Within r2SCAN+rVV10, PmHg2Te (Cmcm) is found to have a shear modulus G of 20 GPa and an E of 54 GPa.
An arsenic-for-phosphorus substitution (AsP) in hexagonal magnesium nickel phosphide (MgNiP) (P6_3/mmc) (site fraction 1/8) was studied in PBEsol+DMFT, where its maximum PM-phase persistent d-shell moment equals 0.071 μB and its maximum instantaneous local moment of a d shell equals 0.949 μB.
Within DFT (PBEsol), a germanium-for-palladium substitution (GePd) in cubic palladium selenide (PdSe2) (Pa-3) (site fraction 1/8) is found to have a ΔE_sub of 0.95 eV.
MgGeTe2 (P4/mmm) was studied in r2SCAN+rVV10, where its ΔE_f equals -0.51 eV/atom.